DFT results

Compound, Space group, Case, Functional, Calculated minimum direct band gap [eV], lab value
cubic Cs₂TeI₆ (cesium tellurium iodide), No. 225, -, BEEF-vdW, 1.76, -
triclinic Rb₂In₂(Te₄O₁₀)(TeO₃)₂, No. 2, -, r2SCAN0, 5.55, -
rhombohedral PdBr₂ (palladium bromide), No. 148, -, DFT-HSE06, 2.38, -
rock-salt SrO, Fm-3m, on the r2SCAN structure, HISS, 5.65, "smallest direct gap 5.79 eV (NaCl structure, 2 K, at X)"